First-principles data

When amorphous In0.55Ga0.21Sn0.14W0.1O1.72 is calculated with r2SCAN+rVV10 (remark: a learned potential made the glass), the mass density (ρ) is 6.64 g/cc.
When Al3Au4CuCa2 (P-4m2, no. 115) is calculated with DFT-r2SCAN, the unscreened Drude ħω_p is 5.43 eV, the minimum principal-axis bare plasma energy ħω_p,min is 4.12 eV, the lowest plasmon energy is 8.61 eV, the LSPR quality factor −ε′/ε″ (λ = 633 nm) is 1.2, the percentage of solar radiation absorbed by an opaque slab is 26 % and the luminous transmittance of a 10 nm thick film is 33 %.
When mercury dibromide (P3m1, no. 156) (same cell size and shape as CdBr2) is calculated with rVV10, the lowest zone-center optical phonon frequency (negative if imaginary) is 13.79 1/cm.
We ran DFT-r2SCAN on Ce2Mo2C3 (C2/m) (remark: metallic, and in good metals electrons carry most of the heat) and found that its K/G is 1.68, its longitudinal wave speed cL is 5.74 km s⁻¹, its transverse wave speed cT is 3.30 km s⁻¹, its average sound velocity is 3.67 km s⁻¹, its T_Debye is 441 K and its minimum lattice thermal conductivity is 1.1 W/(m·K).
We ran r2SCAN+rVV10 on Zn2TeSe (R3m, no. 160) (T = 600 K) and found that its phononic part of the thermal conductivity is 5.2 W/(m·K), its lattice thermal conductivity without isotope scattering is 5.3 W/(m·K), its polycrystalline lattice thermal conductivity (100 nm grain size) is 3.3 W/(m·K), its lattice thermal diffusivity αL is 3.2 mm²/s, its isochoric heat capacity Cv is 1.62 MJ/(m³ K) and its anharmonic linewidth/frequency (heat-capacity-weighted, %) is 3.0.
When lutetium aluminum garnet (Lu3Al5O12) is calculated with r2SCAN shifted to the HSE06 gap, the direct-transition absorption onset at α = 10 × 10⁴ cm⁻¹ is 7.56 eV, the direct contribution to the absorption coefficient at 589 nm is 0.00 per μm and the theoretical maximum power conversion efficiency of a 0.5 μm thick solar cell from direct absorption is 0.0 %.
When 2H-molybdenum(IV) sulfide is calculated with r2SCAN+SOC, the valence-band spin-splitting energy is 0.00 meV, the valence-band spin-splitting coefficient α is 0.00 eV Å, the CB spin splitting is 0.00 meV and the spin-splitting coefficient α for conduction electrons is 0.00 eV Å.
We ran r2SCAN and r2SCAN+rVV10 on SrLaSbTe (R3m) and found that its wavenumber of the highest-lying longitudinal polar phonon is 169 1/cm.
When hole transport in Sr3BaGe2 (Pmc21, no. 26) is calculated with HSE06+SOC, the Seebeck coefficient at 900 K and a carrier concentration of 1e+18 cm⁻³ is -112 uV/K, the Seebeck coefficient at 900 K and a carrier concentration of 1e+19 cm⁻³ is 333 uV/K, the Seebeck coefficient at 900 K and a carrier concentration of 1e+20 cm⁻³ is 250 uV/K and the Seebeck coefficient at 900 K and a carrier concentration of 1e+21 cm⁻³ is 112 uV/K.
We ran DFT-r2SCAN on SrIrZn2 (Cmcm) and found that its Drude plasma energy ħΩ_p is 4.24 eV, its root mean square (RMS) electron velocity on the Fermi surface is 5.11 ×10⁵ m/s, its electrical resistivity times electron MFP is 15.9 ×10⁻¹⁶ Ω m², its minimum plasma frequency is 2.78 eV, its highest plasma frequency ωp in any direction is 5.19 eV and its ρ × λ (best axis) is 11.7 ×10⁻¹⁶ Ω m².
We ran DFT-r2SCAN on CrB-type AlHf (Cmcm, no. 63) (remark: metallic, and in good metals electrons carry most of the heat) and found that its electronic part of the thermal conductivity at room temperature derived from the electrical resistivity via the W–F law is 29 W/(m·K), its K/G is 1.52, its longitudinal wave speed cL is 5.07 km s⁻¹, its transverse wave speed cT is 3.00 km s⁻¹, its average sound velocity is 3.32 km s⁻¹, its T_Debye is 372 K and its minimum lattice thermal conductivity is 0.87 W/(m·K).
We ran DFT-r2SCAN on AuCdSr2 (Amm2, no. 38) (same cell size and shape as Sr2MgAu) and found that its electronic density of states near the Fermi level (within about 0.2 eV) is 0.679 states/eV per atom, its average vF is 4.372 10⁵ m/s, its Drude ħω_p (rms average over x, y and z) is 3.750 eV and its ρ0λ averaged over transport directions is 19.82 10⁻¹⁶ Ω m².
We ran DFT-r2SCAN on La3AuGa2 (P4/mmm) and found that its La 5d projected DOS at the Fermi level (states/eV per La atom) is 1.15, its La 4f projected DOS at the Fermi level (states/eV per La atom) is 0.12, its Au 5d projected DOS at the Fermi level (states/eV per Au atom) is 0.20, its Ga 4s projected DOS at the Fermi level (states/eV per Ga atom) is 0.043 and its Ga 4p projected DOS at the Fermi level (states/eV per Ga atom) is 0.63.
We ran DFT-r2SCAN on amorphous Ni50B34W10Ta6 (remark: a learned potential made the glass) and found that its electrical resistivity at room temperature from the Kubo-Greenwood formula is 177 μΩ cm.
We ran BEEF-vdW on NbCrSr2O6 (C2/m, no. 12) (remark: not the ground state; doubtful: it includes the strain energy of another functional's geometry) and found that its ΔHf is -2.83 eV/atom.
We ran DFT-r2SCAN on V2CdCs2O6Cl2 (Cm, no. 8) and found that its highest lattice vibrational frequency is 1026 1/cm, its highest zone-center longitudinal optical phonon frequency is 1017 1/cm, its average phonon frequency ⟨ω⟩ is 292 1/cm, its Debye temperature from the mean lattice vibrational frequency is 559 K, its largest phonon band gap is 157 1/cm and its zero-point vibrational energy is 54.2 meV/atom.